DFT results

Calculations on a N_Se center in orthorhombic AuBaLaS2Se [Cmcm] with r²SCAN+rVV10 with HSE06 band edges yield a transition level above valence band (0/-1) of 0.65 eV and a transition level below conduction band (0/-1) of 1.78 eV.
With DFT-PBEsol, we obtain for orthorhombic STe2Zn3 [C222] (-0.75% biaxial strain in the (001) plane) a volume of 22.3 Å³/atom.
Calculations on a (01-12)-oriented rhombohedral Hf2Ru3Sb2 surface [R3m] (Ru-terminated, with 2 Hf beneath, from the bulk band edges) with DFT-HSE06 yield a surface electron affinity of 2.67 eV.
With r²SCAN+rVV10, we obtain for tetragonal CaLa2MgN [P4/mmm] a resistivity times mean free path along worst axis of 17.7 ×10⁻¹⁶ Ω m².
Calculations on orthorhombic AlBi2GaO6 [Pcc2] with r²SCAN+D4 (remark: doubtful: it includes the strain energy of another functional's geometry) yield an energy of formation of -2.07 eV/atom.
Calculations on monoclinic FMoNb15O40 [C2] with DFT-HSE06 yield a computed least direct gap of 3.45 eV and a computed band gap with spin-orbit coupling of 3.29 eV.
Calculations on HBr phase III [Cmc21] with r²SCAN+rVV10 yield a field gradient Vzz (H) of 1.63 ×10²¹ V/m², a field gradient's asymmetry (H) of 0.03, a quadrupole coupling size (H) of 0.113 MHz, a highest NQR line (H) of 0.085 MHz, a field gradient Vzz (Br) of 59.2 ×10²¹ V/m² and a field gradient's asymmetry (Br) of 0.21.
Calculations on orthorhombic AlAs2In2Sb [Imm2] with PET-OMat-S (machine-learned potential) (remark: without LO-TO splitting) yield a top optical phonon of 316 cm-1.
Calculations on cubic Nd3Se4 [I-43d] with r²SCAN+rVV10 yield a field gradient Vzz (Se) of 3.20 ×10²¹ V/m² and a field gradient's asymmetry (Se) of 0.00.
With r²SCAN+rVV10 with HSE06 band edges, we obtain for B6O(0001) on top of hexagonal MoS2(0001) a valence offset (film less substrate) of -2.20 eV and a conduction offset (film less substrate) of -0.84 eV.
With DFT-r2SCAN, we obtain for tetragonal Ni12Sb3Zn [P4/mmm] a plasma frequency of 2.54 eV, a rms Fermi velocity of 2.09 ×10⁵ m/s, a resistivity times mean free path of 19.6 ×10⁻¹⁶ Ω m², a lowest plasma frequency of 1.96 eV, a highest plasma frequency of 2.79 eV and a resistivity times mean free path along best axis of 15.8 ×10⁻¹⁶ Ω m².
Calculations on In3AlAs3Sb [Pmm2] (at 2 GPa) with DFT-PBEsol yield a lowest optical phonon at the zone centre (negative if imaginary) of 34.22 cm⁻¹.
With DFT-r2SCAN, we obtain for melt-quenched amorphous GeSbSe (atomic ratio Ge:Sb:Se = 37:5:58) (remark: a learned potential made the glass) a static dielectric constant of 14.909.
With DFT-PBEsol, we obtain for cubic CoGeIrSc [F-43m] a lowest optical phonon at the zone centre (negative if imaginary) of 155.8 cm⁻¹.
Calculations on ErCrTeO6 [P-31c] with r²SCAN+U yield a shear modulus of 85.7 GPa, a Young's modulus of 220 GPa, a Poisson ratio of 0.28, a density of 6.78 g/cm³, a hydrostatic bulk modulus of 165 GPa and a universal anisotropy index of 0.44.
With G0W0@r²SCAN, we obtain for tetragonal CdMgSe2 [P-4m2] a computed excess of the least direct gap over the band gap by G0W0, before the exciton of 0.00 eV.
Calculations on a (110)-oriented zincblende gallium(III) arsenide surface with RPBE (remark: on (110), C next to Ga, H to As) yield a barrier to splitting gaseous CH4 in RPBE of 2.131 eV, a transition-state energy for splitting CH4 in RPBE of 2.13 eV and an energy of CH4's fragments side by side in RPBE of 0.67 eV.
Calculations on InAl3BAs5 [R3m] with r²SCANh yield a computed band gap of 0.34 eV.
With DFT-r2SCAN, we obtain for tetragonal Al3LaPd [I4mm] a field gradient Vzz (La) of 7.21 ×10²¹ V/m², a field gradient's asymmetry (La) of 0.00, a quadrupole coupling size (La) of 35.9 MHz and a highest NQR line (La) of 7.69 MHz.
Calculations on La2Si2O7(011) deposited on LaTaO4(001), fit 2 with r²SCAN+rVV10 yield a work of separation of 1.87 J/m², a shortest distance across of 2.11 Å and an interface dipole of -1.58 eV.
With DFT-r2SCAN, we obtain for tetragonal MnNi4Zn5 [P4/mmm] a plasma frequency of 4.79 eV, a rms Fermi velocity of 5.37 ×10⁵ m/s, a resistivity times mean free path of 12.7 ×10⁻¹⁶ Ω m², a lowest plasma frequency of 4.47 eV, a highest plasma frequency of 5.37 eV and a resistivity times mean free path along best axis of 11.1 ×10⁻¹⁶ Ω m².
With r²SCAN+U, we obtain for monoclinic FeLaO6SnSr [Pc] (at 600 K) a lattice thermal conductivity within one 100 nm grain (a) of 1.9 W/(m K), a lattice thermal conductivity within one 100 nm grain (b) of 1.8 W/(m K) and a lattice thermal conductivity within one 100 nm grain (c) of 2.0 W/(m K).
With r²SCAN shifted to the HSE06 gap, we obtain for monoclinic Ba2CuMoO6 [C2/m] a refractive index at 589 nm (nearly perpendicular to the bc plane) of 2.22, a refractive index at 589 nm (along b) of 2.29 and a refractive index at 589 nm (at 3° from c) of 2.37.
Calculations on Cu2NiO2 [C2/c] (at 300 K) with r²SCAN+U yield a lattice thermal conductivity of 5.5 W/(m K), an isotopically pure lattice thermal conductivity of 5.6 W/(m K), a lattice thermal conductivity in 100 nm grains of 4.2 W/(m K), a lattice thermal diffusivity of 2.0 mm²/s, an isochoric heat capacity of 2.69 MJ/(m³ K) and a heat capacity weighted anharmonic linewidth percent of frequency of 1.7.
With DFT-r2SCAN, we obtain for triclinic Cu2O3Ru [P-1] a largest atomic moment of 0.64 μB, a magnetisation of 0.00 T and a lead of parallel spins over the best other order of -6 meV per magnetic atom.
With r²SCAN with HSE06 band edges, we obtain for a Li_Ca center in tetragonal CaO2Sr [I4_1/amd] (in the growth that favours it most) a formation energy with Fermi level in mid gap of -0.02 eV.
Calculations on orthorhombic Ru5Ti6W [Immm] with DFT-r2SCAN yield an interband ε2 (0.5 eV) of 37, an interband ε2 (0.75 eV) of 21, an interband ε2 (1 eV) of 12, an interband ε2 (1.25 eV) of 13, an interband ε2 (1.5 eV) of 24 and an interband ε2 (2 eV) of 43.
With DFT-r2SCAN, we obtain for monoclinic BeN3PaSr [P2_1/m] an energy above hull of 46 meV/atom, a cohesive energy of 5.89 eV/atom, a density of 6.90 g/cm³ and a formation energy with spin-orbit coupling of -1.514 eV/atom.
Calculations on Ca2AsI(0001) deposited on AlP(111)A with r²SCAN+rVV10 yield a work of separation of 0.66 J/m², a shortest distance across of 2.69 Å and an interface dipole of -0.24 eV.
Calculations on a (001)-oriented orthorhombic Au6GaMg5 surface [Immm] (6.9 Å film) with MVS yield a density of states within about 0.2 eV of the Fermi level of 0.310 states/eV per atom.
Calculations on a random alloy of Gd0.5Dy0.5VO3 [Pnma] with r²SCAN+U (remark: One of its two starts of the spins gave no result, and may have been far lower, so its energies are only upper limits) yield a mixing energy of -0.6 meV/atom, an interaction parameter of -0.012 eV per shared site, a net spin moment without the 4f moments of Dy of 0.30 μB/atom, a density of 7.58 g/cm³ and a volume above Vegard's law of -0.1 %.
With r²SCAN+rVV10 shifted to the HSE06 gap, we obtain for cubic Cl6Fr2KYb [Fm-3m] an onset of direct absorption at 10 per μm of 5.46 eV, a direct absorption at 589 nm of 0.00 per μm and an efficiency of an ideal solar cell 0.5 μm thick by direct absorption of 0.1 %.